{"formula": "Au2Ca5", "sg": "C2/c", "xc": "r2SCAN meta-GGA", "convex hull distance ΔE_hull [meV/atom]": 0.0, "cohesive energy per atom [eV atom⁻¹]": 3.04, "total density of states (TDOS) at E_F [per eV per atom]": 0.76, "unenhanced Sommerfeld coefficient γ [mJ/(mol K²)]": 12.60, "ρ_calc [g/cm3]": 4.45, "ΔE_f with SOC [eV atom⁻¹]": -0.587}
{"formula": "Sr2ZrPt4Sn3", "sg": "P-4m2", "xc": "r2SCAN meta-GGA", "convex hull distance ΔE_hull [meV/atom]": 101, "cohesive energy per atom [eV atom⁻¹]": 5.07, "total density of states (TDOS) at E_F [per eV per atom]": 0.54, "unenhanced Sommerfeld coefficient γ [mJ/(mol K²)]": 12.6, "ρ_calc [g/cm3]": 10.05, "ΔE_f with SOC [eV atom⁻¹]": -0.867}
{"formula": "F5KLiTm", "sg": "P21/c", "xc": "r2SCAN meta-GGA", "entropy of lattice vibrations at 50 K [J/(mol K)]": 14.4, "entropy of lattice vibrations at 100 K [J/(mol K)]": 52.8, "entropy of lattice vibrations at 200 K [J/(mol K)]": 132.8, "entropy of lattice vibrations at 298 K [J/(mol K)]": 196.0, "entropy of lattice vibrations at 600 K [J/(mol K)]": 324.0, "entropy of lattice vibrations at 1000 K [J/(mol K)]": 423.2}
{"formula": "Nb2Ni9Cu", "sg": "P4/mmm", "xc": "r2SCAN meta-GGA", "convex hull distance ΔE_hull [meV/atom]": 22, "cohesive energy per atom [eV atom⁻¹]": 5.05, "total density of states (TDOS) at E_F [per eV per atom]": 0.43, "unenhanced Sommerfeld coefficient γ [mJ/(mol K²)]": 12.2, "ρ_calc [g/cm3]": 9.28}
{"formula": "Ce2HN2", "sg": "P-3m1", "xc": "r2SCAN meta-GGA", "convex hull distance ΔE_hull [meV/atom]": 15, "cohesive energy per atom [eV atom⁻¹]": 5.36, "total density of states (TDOS) at E_F [per eV per atom]": 1.08, "unenhanced Sommerfeld coefficient γ [mJ/(mol K²)]": 12.80, "ρ_calc [g/cm3]": 6.63}
{"formula": "La5Sc4", "sg": "I4/mmm", "xc": "r2SCAN meta-GGA", "convex hull distance ΔE_hull [meV/atom]": 84, "cohesive energy per atom [eV atom⁻¹]": 3.89, "total density of states (TDOS) at E_F [per eV per atom]": 1.36, "unenhanced Sommerfeld coefficient γ [mJ/(mol K²)]": 28.89, "ρ_calc [g/cm3]": 5.05}
{"formula": "AlGaTi", "sg": "P4/nmm", "xc": "PBEsol+DMFT", "γ_el [mJ/(mol K²)]": 5.067}
{"formula": "β-tellurium trioxide (TeO3)", "case": "at a pressure of 6 GPa", "xc": "PET-OMAD-S (machine-learned potential)", "S_298.15 [J/(mol K)]": 67.52, "observed": "TeO3 (R-3c) at ambient pressure: standard entropy = 63.48 J/(mol K) (298 K)"}
{"formula": "AlV5", "sg": "P4/mmm", "xc": "PBEsol+DMFT", "γ_el [mJ/(mol K²)]": 17.832}
{"formula": "Ti2V5Al", "sg": "P4/mmm", "case": "double counting: fixed, bands: pbesol, kelvin: 600", "xc": "PBEsol+DMFT at 600 K with a fixed double counting", "relative DMFT spectral weight of the magnetic ions at the poorer gap edge (taken as 0 for no gap or a gap set by a wide band) [%]": 0.00, "electronic heat capacity coefficient by DMFT [mJ/(mol K²)]": 40.8}
{"formula": "Ni3Rh3Ga2", "sg": "Pmmm", "xc": "r2SCAN meta-GGA", "convex hull distance ΔE_hull [meV/atom]": 83, "cohesive energy per atom [eV atom⁻¹]": 4.82, "total density of states (TDOS) at E_F [per eV per atom]": 0.67, "unenhanced Sommerfeld coefficient γ [mJ/(mol K²)]": 12.56, "ρ_calc [g/cm3]": 10.31}
{"formula": "AgIn2La3", "sg": "P-3m1", "xc": "r2SCAN meta-GGA", "convex hull distance ΔE_hull [meV/atom]": 30, "cohesive energy per atom [eV atom⁻¹]": 3.75, "total density of states (TDOS) at E_F [per eV per atom]": 0.87, "unenhanced Sommerfeld coefficient γ [mJ/(mol K²)]": 12.30, "ρ_calc [g/cm3]": 6.91}
{"formula": "Ba3Br2Sn", "sg": "Immm", "xc": "r2SCAN+rVV10", "convex hull distance ΔE_hull [meV/atom]": 35, "cohesive energy per atom [eV atom⁻¹]": 3.82, "total density of states (TDOS) at E_F [per eV per atom]": 0.14, "unenhanced Sommerfeld coefficient γ [mJ/(mol K²)]": 1.98, "ρ_calc [g/cm3]": 4.71, "ΔE_f with SOC [eV atom⁻¹]": -1.637}
{"formula": "Mo4Ta", "sg": "I4/mmm", "xc": "r2SCAN, harmonic, at constant volume", "r²SCAN-calculated harmonic lattice heat capacity C_v at 298 K [J/(mol K)]": 115.5}
{"formula": "Ni2AgPb", "sg": "I4/mmm", "xc": "PBEsol+DMFT", "γ_el [mJ/(mol K²)]": 7.276}
{"formula": "CoCu2La2NiSi4", "sg": "P4mm", "xc": "PBEsol+DMFT", "γ_el [mJ/(mol K²)]": 11.37}
{"formula": "Nb3Ru5", "sg": "Cmmm", "xc": "r2SCAN meta-GGA", "convex hull distance ΔE_hull [meV/atom]": 32, "cohesive energy per atom [eV atom⁻¹]": 6.61, "total density of states (TDOS) at E_F [per eV per atom]": 0.60, "unenhanced Sommerfeld coefficient γ [mJ/(mol K²)]": 11.20, "ρ_calc [g/cm3]": 10.7}
{"formula": "AlFeMn2", "sg": "P4mm", "xc": "r2SCAN meta-GGA", "convex hull distance ΔE_hull [meV/atom]": 76, "cohesive energy per atom [eV atom⁻¹]": 3.79, "total density of states (TDOS) at E_F [per eV per atom]": 0.47, "unenhanced Sommerfeld coefficient γ [mJ/(mol K²)]": 4.40, "ρ_calc [g/cm3]": 5.96}
{"formula": "Ge6Nb2Ta", "sg": "C222", "xc": "r2SCAN meta-GGA", "convex hull distance ΔE_hull [meV/atom]": 8, "cohesive energy per atom [eV atom⁻¹]": 5.18, "total density of states (TDOS) at E_F [per eV per atom]": 0.45, "unenhanced Sommerfeld coefficient γ [mJ/(mol K²)]": 9.45, "ρ_calc [g/cm3]": 9.19, "ΔE_f with SOC [eV atom⁻¹]": -0.285}
{"formula": "AlCa2O5V", "sg": "Cm", "xc": "r2SCAN+U", "entropy of lattice vibrations at 50 K [J/(mol K)]": 6.3, "entropy of lattice vibrations at 100 K [J/(mol K)]": 32.4, "entropy of lattice vibrations at 200 K [J/(mol K)]": 99.9, "entropy of lattice vibrations at 298 K [J/(mol K)]": 161.1, "entropy of lattice vibrations at 600 K [J/(mol K)]": 294.3, "entropy of lattice vibrations at 1000 K [J/(mol K)]": 403.2}
{"formula": "NiAl3 with 1 of 8 Ni atoms replaced by Ag and 5 of 24 Al atoms by Bi", "xc": "r2SCAN meta-GGA", "remark": "it fails the test of stability", "relative formation volume [%]": -5.65, "formation energy [eV/atom]": -0.1219, "energy above competing phases [eV/atom]": 0.2381}
{"formula": "MoP2", "sg": "Cmc21", "xc": "PBEsol+DMFT", "γ_el [mJ/(mol K²)]": 1.422}
{"formula": "amorphous Te-Sb-As-Se (24 at.% Sb, 10 at.% As and 8 at.% Se, balance Te)", "xc": "r2SCAN+rVV10", "remark": "a learned potential made the glass", "lattice vibrational entropy at room temperature [k_B per atom]": 5.94, "zero-point vibrational energy (ZPVE) [meV/atom]": 18.1}
{"formula": "Pd13Pt2", "sg": "P-1", "xc": "r2SCAN meta-GGA", "convex hull distance ΔE_hull [meV/atom]": 3, "cohesive energy per atom [eV atom⁻¹]": 4.32, "total density of states (TDOS) at E_F [per eV per atom]": 1.33, "unenhanced Sommerfeld coefficient γ [mJ/(mol K²)]": 46.8, "ρ_calc [g/cm3]": 13.08, "ΔE_f with SOC [eV atom⁻¹]": -0.015}